First-principles data

r²SCAN gives ordered Ta0.5Nb0.5Pd3 in Pmm2, orthorhombic a nearest-neighbour Pd–Pd distance of 2.74 angstrom, a nearest-neighbour bond length d(Ta–Pd) of 2.74 angstrom and a nearest-neighbour bond length d(Nb–Pd) of 2.75 angstrom.
r²SCAN predicts that Sr3InGe3 (strontium indium germanide) in C2/m, monoclinic has a nearest-neighbour Ge–Ge distance of 2.62 angstrom, a nearest-neighbour bond length d(In–Ge) of 2.78 angstrom and a nearest-neighbour bond length d(Sr–Ge) of 3.14 angstrom.
r²SCAN gives Mg3Pd3Au2 in Pmmm a nearest-neighbour bond length d(Mg–Pd) of 2.67 angstrom and a nearest-neighbour bond length d(Mg–Au) of 2.80 angstrom.
r²SCAN predicts that intermetallic RhPd2Be3 in P4/mmm, tetragonal has a nearest-neighbour bond length d(Rh–Be) of 2.34 angstrom and a nearest-neighbour bond length d(Pd–Be) of 2.42 angstrom.
r²SCAN predicts that CdAg2GeO4 in I-4, tetragonal has a nearest-neighbour bond length d(Ge–O) of 1.76 angstrom, a nearest-neighbour bond length d(Cd–O) of 2.20 angstrom and a nearest-neighbour bond length d(Ag–O) of 2.35 angstrom.
r²SCAN+rVV10 gives C17H11FN4O3S2 in P-1 a nearest-neighbour bond length d(C–S) of 1.73 angstrom.
r²SCAN+rVV10 gives La5In2Bi2 in Cmce a nearest-neighbour In–In distance of 2.98 angstrom and a nearest-neighbour bond length d(La–Bi) of 3.36 angstrom.
r²SCAN+rVV10 predicts that NaCa2PuBr8 (sodium calcium plutonium bromide) in P2/m, monoclinic has a nearest-neighbour bond length d(Ca–Br) of 2.82 angstrom, a nearest-neighbour bond length d(Pu–Br) of 2.86 angstrom and a nearest-neighbour bond length d(Na–Br) of 2.88 angstrom.
r²SCAN gives MnWN2 (manganese tungsten nitride) in Pbcm, orthorhombic a nearest-neighbour bond length d(W–N) of 2.12 angstrom and a nearest-neighbour bond length d(Mn–N) of 2.16 angstrom.
r²SCAN predicts that Sc4AuS2 (scandium gold sulfide) in Cmcm, orthorhombic has a nearest-neighbour bond length d(Sc–S) of 2.54 angstrom and a nearest-neighbour bond length d(Sc–Au) of 2.78 angstrom.
r²SCAN+U gives FeAu3O6 (iron gold oxide) in C2/m, monoclinic a nearest-neighbour bond length d(Au–O) of 1.98 angstrom and a nearest-neighbour bond length d(Fe–O) of 1.99 angstrom.
r²SCAN gives intermetallic V3Mn2Al in P4mm, tetragonal a nearest-neighbour bond length d(V–Mn) of 2.53 angstrom and a nearest-neighbour bond length d(Mn–Al) of 2.63 angstrom.